LaIrGa (Pnma, #62) | DFT (r2SCAN) | elastic constant C44: 41.5 GPa | elastic constant C55: 22.8 GPa | elastic constant C66: 6.4 GPa
Rb2CaMgSb2 (P-4m2, #115) | r2SCAN+rVV10 | elastic constant C11: 46.6 GPa | elastic constant C12: 10.1 GPa | elastic constant C13: 14.2 GPa | elastic constant C33: 35.5 GPa | elastic constant C44: 7.6 GPa | elastic constant C66: 20.5 GPa
Sc3Ir4Zn (R-3m, #166) | DFT (r2SCAN) | elastic constant C11: 301 GPa | elastic constant C12: 135 GPa | elastic constant C13: 125 GPa | elastic constant C33: 309 GPa | elastic constant C44: 70.3 GPa | elastic constant C14: -13.3 GPa
ZrCd (P4/nmm) | DFT (r2SCAN) | elastic constant C11: 131 GPa | elastic constant C12: 50.8 GPa | elastic constant C13: 76.1 GPa | elastic constant C33: 113 GPa | elastic constant C44: 51.6 GPa | elastic constant C66: 24.1 GPa